DFT results

crystal & symmetry & case & method & remark & result \\
\hline
Ag3TaTe4 & P-43m & - & r2SCAN + SOC & - & intrinsic σ/τ at 900 K 0.0032 ×10¹⁸ per Ω m s \\
Pd2Ga & Pnma & - & r²SCAN & - & ρλ product along the least favorable axis 22.4 ×10⁻¹⁶ Ω m² \\
IrRhCoAl3 & Pmm2 & V_Co^0 (site 1 of 2), 48-atom cell, from the pure elements & r²SCAN & doubtful: it includes the strain energy of another functional's geometry & E_f 1.07 eV \\
La3RuIn & P21/m & - & r²SCAN & - & principal EFG component V_zz at the Ru site -15.2 ×10²¹ V/m²; electric field gradient asymmetry η at the ruthenium nucleus 0.17; Ru quadrupolar coupling constant C_Q (absolute value) 169 MHz; highest ν_NQR(Ru) 50.4 MHz; principal EFG component V_zz at the In site -0.93 ×10²¹ V/m²; electric field gradient asymmetry η at the indium nucleus 0.53 \\